Compound & Space group & Theory & Result \\
\hline
WZ AsGa & - & GFN1-xTB (tight binding) & unit-cell volume (4 atoms) 96.32 Å³ \\
Au2HgGeS4 & Pmn21 & HSE06 hybrid DFT & cell volume 390.1 Å³; number of atoms in the cell 16 \\
AgF$_{6}$Fr$_{2}$Sc & #225 & r2SCAN meta-GGA & cell volume 744.8 Å³; number of formula units Z 4 \\
Be$_{3}$RuTi$_{4}$ & #229 & DFT (PBEsol) & conventional cell volume (Z = 2) 208.1 Å³; volume per atom 13.01 Å³ \\
GeInSi & #147 & r2SCAN meta-GGA & unit cell volume (72 atoms) 1698 Å³ \\
AlNiRuTi & #216 & r2SCAN meta-GGA & unit cell volume (16 atoms) 212.2 Å³ \\
P$_{4}$TaVW$_{2}$ & #187 & r2SCAN+SOC & unit-cell volume (Z = 1) 115.8 Å³; volume per atom 14.47 Å³ \\
GaInTe$_{2}$ & #186 & PET-OMAD-S+D3(BJ) (machine-learned potential) & conventional cell volume 242.3 Å³; number of atoms in the cell 8; volume per atom 30.29 Å³ \\
Na2AgP & Cmcm & r2SCAN meta-GGA & unit cell volume (16 atoms) 343.4 Å³ \\
La$_{2}$O$_{11}$Ti$_{4}$ & #4 & HSEsol & unit cell volume 378.8 Å³; number of atoms in the cell 34 \\
Cl$_{2}$Co$_{2}$O$_{3}$Te & #11 & r2SCAN+rVV10 & volume of the unit cell 260.5 Å³; number of atoms in the cell 16 \\
Cl$_{16}$K$_{8}$Pb$_{3}$Zn & #12 & r2SCAN+rVV10 & unit cell volume 1645 Å³; number of atoms in the cell 56; volume per atom 29.38 Å³ \\
AlNb$_{2}$Ti & #131 & r2SCAN meta-GGA & unit cell volume (8 atoms) 137.3 Å³; volume per atom 17.16 Å³ \\
HfPtSi & Pnma & PET-OMAD-S (machine-learned potential) & conventional cell volume (Z = 4) 189.4 Å³ \\
O$_{3}$TiZn & #36 & PET-MAD-S 1.6 (machine-learned potential) & volume of the unit cell (20 atoms) 210.6 Å³ \\
Pt4Zn3Al & I4/mmm & DFT (PBEsol) & cell volume (Z = 2) 224.2 Å³; volume per atom 14.01 Å³ \\
ilmenite CdO$_{3}$Sn & #148 & r2SCAN+U & cell volume V (hexagonal axes, 30 atoms) 390.0 Å³; volume per atom 13.00 Å³ \\
Cu$_{3}$In$_{4}$Ni$_{5}$ & #156 & r2SCAN meta-GGA & conventional cell volume 167.0 Å³; number of atoms in the cell 12 \\
Cu$_{2}$HgSe$_{4}$Si & #5 & DFT (PBE) & cell volume 375.4 Å³; number of atoms in the cell 16 \\
CsLaSTe & R3m & PET-OMat-S (machine-learned potential) & unit cell volume (hexagonal axes, 12 atoms) 458.3 Å³ \\
Nb2V2C3 & R3m & r2SCAN meta-GGA & unit cell volume (hexagonal axes) 234.4 Å³; number of atoms in the cell 21 \\
AuPt$_{4}$ & #12 & EAM (force field) & cell volume (Z = 2) 155.1 Å³; volume per atom 15.51 Å³ \\
FeRh$_{4}$TiZn$_{2}$ & #123 & r2SCAN meta-GGA & conventional cell volume 108.2 Å³; number of formula units Z 1 \\
Sr2ZrSnO6 & I4/m & SevenNet-l3i5 (machine-learned potential) & cell volume V (20 atoms) 281.8 Å³ \\